First-principles data

Formula & Space group & Method & Result \\
\hline
hexagonal intermetallic HfCuGa & #189 & DFT-PBEsol & cell volume 139.8 Å³; number of formula units Z 3; volume per atom 15.53 Å³ \\
hexagonal intermetallic CaPd$_5$ & #191 & DFT-PBEsol & cell volume 104.8 Å³; number of formula units Z 1; volume per atom 17.46 Å³ \\
MnCrO(PO4) & C2/c & r2SCAN+U & cell volume 358.1 Å³; number of formula units Z 4; volume per atom 11.19 Å³ \\
hexagonal silver ruthenium silicide (AgRu$_3$Si$_2$) & #191 & SevenNet-l3i5 (machine-learned potential) & cell volume 95.14 Å³; number of formula units Z 1; volume per atom 15.86 Å³ \\
hexagonal Ge2 Hf4 Te3 & #194 & r2SCAN+rVV10 & cell volume (Z = 2) 431.3 Å³ \\
Ca4ZnO5 & I4 & SevenNet-l3i5+D3(BJ) (machine-learned potential) & cell volume (20 atoms) 260.5 Å³ \\
monoclinic In4 N2 P1 Sb1 & #6 & vdW-DF3-opt1 & cell volume 172.3 Å³; number of formula units Z 1 \\
CuYGe & P63mc & HISS & cell volume 114.6 Å³; number of formula units Z 2; volume per atom 19.09 Å³ \\
TcO3 & Pm-3m & DFT-r2SCAN & cell volume 51.96 Å³; number of atoms in the cell 4; volume per atom 12.99 Å³ \\
α-As$_2$Te$_3$ & - & BEEF-vdW & cell volume 634.8 Å³; number of atoms in the cell 20 \\
orthorhombic lanthanum cobalt nitride (La$_2$CoN$_3$) & #71 & r2SCAN+rVV10 & cell volume (Z = 2) 175.7 Å³ \\
cubic Li8 O1 Te3 & #221 & PET-MAD-S 1.6 (machine-learned potential) & cell volume (12 atoms) 222.1 Å³; volume per atom 18.51 Å³ \\
CaZnTeSe & P3m1 & r2SCAN+rVV10 & cell volume (Z = 1) 112.4 Å³ \\
hexagonal intermetallic BaPd$_2$ & #191 & DFT-r2SCAN & cell volume 77.99 Å³; number of formula units Z 1; volume per atom 26.00 Å³ \\
tetragonal Ca1 Co2 Si1 Sn1 & #107 & DFT-PBEsol & cell volume 167.8 Å³; number of atoms in the cell 10 \\
CaInO2Cl & C2/m & r2SCAN+rVV10 & cell volume 356.4 Å³; number of atoms in the cell 20 \\